DFT results

[r2SCAN+SOC] lanthanum iridium telluride (La6IrTe2) [P31m]: density of states within about 0.4 eV of the Fermi energy = 0.990 states/eV per atom